DFT results

With AM05, we obtain for ThAl [Cmcm] a unit-cell volume (Z = 4) of 207.2 Å³.
With MACE-MPA-0 (machine-learned potential), we obtain for Na3VSe4 [Immm, no. 71] a unit cell volume of 1271 Å³ and a number of formula units Z of 4.
Calculations on La6GaSb2 [P-62m, no. 189] with DFT-PBEsol yield a unit-cell volume (9 atoms) of 274.5 Å³ and a volume per atom of 30.50 Å³.
Calculations on Ti3Au2Ga [P4/mmm, no. 123] with DFT-r2SCAN yield a unit-cell volume (Z = 1) of 97.55 Å³ and a volume per atom of 16.26 Å³.